Within HSE06 hybrid DFT, the (001) β-tantalum oxynitride surface (N-terminated, with O beneath, from the bulk band edges) is found to have a surface ionization potential (IP) of 7.88 eV.
the (010) H8O8SnSr2 surface (space group P21/c) (H-terminated, with O beneath, from the bulk band edges) was studied in r2SCAN meta-GGA, where its surface ionization potential (IP) equals 6.02 eV.
Within HSE06 hybrid DFT, the (001) surface of Sr5As2OS (space group P4/mmm) (ending in Sr over As, from the bulk band edges) is found to have a surface ionization potential (IP) of 3.33 eV.
the (100) In2Sb4SnZn surface (space group I-42m) (12.8 Å thick layer) was studied in HSE06 hybrid DFT, where its surface ionization potential (IP) equals 5.15 eV.
Within DFT-LDA, a two-dimensional crystal of Mo2S6W (space group Cm) (1-layer-thick film) is found to have a surface ionization potential (IP) of 6.09 eV.
the (0001) Mo3O12Rb2Se surface (space group P63) (Rb-terminated, with 3 O beneath, from the bulk band edges) was studied in r2SCAN meta-GGA, where its surface ionization potential (IP) equals 6.51 eV.
Within r²SCAN+rVV10, the (001) surface of AgCd2AlTe4 (space group I-42m) (ending in half a plane of Cd over 2 Te, from the bulk band edges) is found to have a surface ionization potential (IP) of 5.30 eV.
Within r2SCAN meta-GGA, the (010) IrK3LiO4 surface (space group C2/c) is found to have a surface ionization potential (IP) of 2.32 eV.
the (210) CMg4N4 surface (space group Pnma) (Mg-terminated, with 2 N beneath, from the bulk band edges) was studied in r2SCAN meta-GGA, where its surface ionization potential (IP) equals 4.19 eV.
the (010) H2NaO8P2Sc surface (space group Cc) (HO-terminated, with 2 O, O, H, a half-occupied layer of P, PO, O and HO beneath, from the bulk band edges) was studied in r2SCAN meta-GGA, where its surface ionization potential (IP) equals 7.79 eV.
Within WC, the (11-20) CsSbSn surface (space group P63mc) (4.5 Å thick layer) is found to have a surface ionization potential (IP) of 2.63 eV.
Within r2SCAN meta-GGA, the (110) Ba8In8O19 surface (space group Cm) (Ba-terminated, with O and In2O3 beneath, from the bulk band edges) is found to have a surface ionization potential (IP) of 3.82 eV.
Within r2SCAN meta-GGA, the (11-1) Al2Ge2O7 surface (space group C2/c) (terminated by 2 O, with AlO beneath, from the bulk band edges) is found to have a surface ionization potential (IP) of 8.14 eV.
the (311) half-Heusler DyPtSb surface (Dy-terminated, with Sb beneath, from the bulk band edges) was studied in HSE06 hybrid DFT (remark: 4f levels left out), where its surface ionization potential (IP) equals 2.90 eV.
the (0001) GeInS3 surface (space group P-31m) was studied in r²SCAN+rVV10, where its surface ionization potential (IP) equals 6.50 eV.
The (010) surface of CsHgSb (space group Pbca) was studied in r2SCAN meta-GGA, where its surface ionization potential (IP) equals 2.71 eV.
Within r²SCAN+rVV10, the (110) CuGaSeTe surface (space group I212121) (CuGaSe2-terminated, with CuGaTe2 beneath, from the bulk band edges) is found to have a surface ionization potential (IP) of 4.97 eV.
the (001) beta-sodium borohydride surface (space group P42/nmc) (11.6 Å thick layer) was studied in sX-LDA, where its surface ionization potential (IP) equals 7.66 eV.
The (010) surface of wollastonite-1A (calcium metasilicate) (Si-terminated, with CaO beneath, from the bulk band edges) was studied in HSE06 hybrid DFT, where its surface ionization potential (IP) equals 6.65 eV.
Within r²SCAN+rVV10, the (001) Cd3MgTe4 surface (space group Amm2) (terminated by a half-occupied layer of MgCd, with 2 Te beneath, from the bulk band edges) is found to have a surface ionization potential (IP) of 5.94 eV.
Within HSE06 hybrid DFT, the (0001) indium monotelluride surface (space group P63/mmc) (Te-terminated, with In beneath, from the bulk band edges) is found to have a surface ionization potential (IP) of 5.04 eV.
the (110) Al2As6Sr5 surface (space group Pbam) (terminated by a half-occupied layer of Sr, with As beneath, from the bulk band edges) was studied in r²SCAN+rVV10, where its surface ionization potential (IP) equals 2.72 eV.
the (103) gallium oxide surface (space group Fddd) was studied in r2SCAN meta-GGA, where its surface ionization potential (IP) equals 6.62 eV.
the (0001) C2MnO6Sr surface (space group R-3) (terminated by a half-occupied layer of Mn, with CO3 beneath, from the bulk band edges) was studied in r²SCAN+U, where its surface ionization potential (IP) equals 4.67 eV.
the (20-1) potassium molybdate surface (space group C2/m) (K-terminated, with O beneath, from the bulk band edges) was studied in HSE06 hybrid DFT, where its surface ionization potential (IP) equals 5.84 eV.
The (111) surface of C28H28CuN14 (space group P-1) (ending in H over N (out of C2HN2), C, H (out of CH), C, HN2, C (out of CH), CHN, H, H, H, C2HN (out of C2HN2), CH, CH3 and C2H2, from the bulk band edges) was studied in HSE06 hybrid DFT, where its surface ionization potential (IP) equals 6.16 eV.
As measured, ZnTe (phase not stated) has a surface ionisation energy of 5.76 eV (photothreshold). the (10-11) zinc telluride surface (space group P6422) (terminated by a half-occupied layer of Zn, with Zn and Te beneath, from the bulk band edges) was studied in HSE06 hybrid DFT, where its surface ionization potential (IP) equals 5.39 eV.
the (010) Aurivillius-phase Bi2O9W2 surface (space group Pbcn) (terminated by 2 O, with 4 O beneath, from the bulk band edges) was studied in r2SCAN meta-GGA, where its surface ionization potential (IP) equals 7.52 eV.
Within HSE06 hybrid DFT, a sheet of Mo2Se3Te (remark: doubtful) is found to have an ionization potential (IP) of 5.80 eV.
Within r2SCAN meta-GGA, the (001) surface of RbBiSb (space group C2/m) is found to have a surface ionization potential (IP) of 3.28 eV.
Within r2SCAN meta-GGA, the (001) Cu2LiSe4Ta surface (space group P-42m) is found to have a surface ionization potential (IP) of 3.79 eV.
Within DFT (PBEsol), a two-dimensional crystal of lithium hafnium chloride (space group R-3) (layer count 3) is found to have a surface ionization potential (IP) of 8.08 eV.